DFT results

Formula	Method	Result	measured
CoAl<sub>2</sub>O<sub>4</sub> spinel	harmonic phonons (r²SCAN+U, with PBE+U's Born charges)	ratio of upper to lower edge of the lowest phonon band gap (r2SCAN+U, 1 if no gap) 1; zero-point energy (r2SCAN+U) 83.9 meV atom⁻¹; vibrational contribution to the entropy at T = 298 K from r2SCAN with a Hubbard U correction 89.6 J/(mol K); phonon heat capacity at 298 K in the harmonic approximation (r2SCAN+U) 118.3 J/(mol K)	standard entropy = 99.6 J/(mol K) (cubic, 298 K), heat capacity = 132.23 J/(mol K) (298 K)
inverse perovskite Sc<sub>3</sub>InN	PBEsol, harmonic, at constant volume	constant-volume heat capacity at 298 K (PBEsol, harmonic approximation) 108.5 J/(mol K)	-
L12 LiAl<sub>3</sub>	GGA-PBE	lowest zone-center optical phonon frequency (negative if imaginary) 208.2 cm-1; average linear thermal expansion coefficient at room temperature 19.44 ppm/°C; Grüneisen parameter at room temperature 1.632; Cp (300 K) 92.72 J/(mol K); entropy at 298.15 K 100.08 J/(mol K)	-
L12 LaSn<sub>3</sub>	GGA-PBEsol	average linear thermal expansion coefficient at room temperature 16.88 ppm/°C; Grüneisen parameter at room temperature 2.062; Cp (300 K) 102.84 J/(mol K); entropy at 298.15 K 190.92 J/(mol K)	linear thermal expansion coefficient = 18.8 10⁻⁶/K (293 K)